First-principles data

r2SCAN+rVV10 run on ordered Cd0.875Zn0.125Te [F-43m] finished: mass-specific heat capacity at room temperature = 0.208 J g⁻¹ K⁻¹
DFT-r2SCAN run on SrBiO3 [P21/c] finished: mass-specific heat capacity at room temperature = 0.321 J g⁻¹ K⁻¹